r2SCAN meta-GGA predicts that Rh6WTi in P4/mmm, No. 123 has an EFG tensor eigenvalue V_zz for Ti of -0.23 ×10²¹ V/m², a Ti-site field-gradient asymmetry parameter of 0.00, a magnitude of e²qQ/h at the Ti site of 1.38 MHz, a Ti NQR frequency ν_NQR (highest line) of 0.296 MHz, an EFG tensor eigenvalue V_zz for W of 1.26 ×10²¹ V/m² and a W-site field-gradient asymmetry parameter of 0.00.

r2SCAN meta-GGA predicts that Nb3CoB7 in Cmcm has a ΔH_f of -0.64 eV/atom.

r2SCAN+rVV10 gives VCe2Tl3Se6 in C2/m, No. 12 a number of electrons in occupied 3d states per V atom of 3.6, a barycentre of the filled part of the V 3d band referenced to the Fermi energy of -1.29 eV, a number of electrons in occupied 4p states per Se atom of 4.6 and a barycentre of the filled part of the Se 4p band referenced to the Fermi energy of -2.57 eV.

r2SCAN meta-GGA predicts that Ti4NbB6 in Cmmm has a mean Ti Bader volume of 9.8 Å³, a mean Nb Bader volume of 11.3 Å³ and a mean B Bader volume of 10.3 Å³.

HSE06 hybrid DFT predicts that V2Mg2O7 in P-1, No. 2 (+0.8% [100] uniaxial strain) has a calculated E_g (direct) of 4.322 eV.

r2SCAN meta-GGA predicts that Y2Ba3O6 in Pbam, No. 55 has a K/G of 2.25, a longitudinal speed of sound of 4.75 km/s, a shear-wave speed c_s of 2.51 km/s, an average speed of sound of 2.81 km/s, a Debye temp. of 319 K and a theoretical minimum κ_L of 0.79 W/mK.

r2SCAN meta-GGA gives AgSc4 in C2/m, No. 12 an average Bader charge of Sc of 0.53 e and an average Bader charge of Ag of -2.14 e.

r2SCAN meta-GGA predicts that Ba2NCl in R-3m, No. 166 has a mean atomic volume of 27.7 Å³/atom.

r2SCAN+rVV10 predicts that UNaRb2S4 in P2/m, No. 10 has an effective electron mass in the b direction of 13 mₑ.

r2SCAN+rVV10 gives TiTe2 in P63mc, No. 186 an interband part of Im ε(ω) at a photon energy of 3 eV of 12 and an interband part of Im ε(ω) at a photon energy of 5 eV of 6.1.

r2SCAN meta-GGA gives Pt2Pd2Rh in C2/m, No. 12 an elastic constant C44 of 117 GPa, an elastic constant C55 of 70.1 GPa, an elastic constant C66 of 115 GPa, an elastic constant C15 of -30.3 GPa, an elastic constant C25 of -0.4 GPa and an elastic constant C35 of 34.4 GPa.

MVS gives CO2 in Fm-3m a mean density of states in a window of roughly ±0.4 eV centred on E_F of 0.632 states/eV per atom.

r2SCAN meta-GGA predicts that PdNiLaSbAs in P4/nmm, No. 129 has a 450 nm reflectance of 43 %, a 550 nm reflectance of 47 %, a 633 nm reflectance of 48 % and a 650 nm reflectance of 48 %.

r2SCAN meta-GGA predicts that Ga5RhHf in P4/mmm, No. 123 has a mean Hf Bader volume of 14.7 Å³, a mean Rh Bader volume of 18.8 Å³ and a mean Ga Bader volume of 16.6 Å³.

r2SCAN with spin–orbit coupling predicts that electrons in Mo2Ag2O7 in P-1, No. 2 has a peak thermoelectric power factor per relaxation time at 300 K of 9.8 ×10¹⁰ W/(m K² s), a peak thermoelectric power factor per relaxation time at 600 K of 18 ×10¹⁰ W/(m K² s) and a peak thermoelectric power factor per relaxation time at 900 K of 19 ×10¹⁰ W/(m K² s).

r2SCAN meta-GGA predicts that Rh2MnCa2 in Immm, No. 71 has a Ca 3d partial density of states at the Fermi level per eV per Ca atom of 0.21, a Mn 3d partial density of states at the Fermi level per eV per Mn atom of 0.21 and a Rh 4d partial density of states at the Fermi level per eV per Rh atom of 0.36.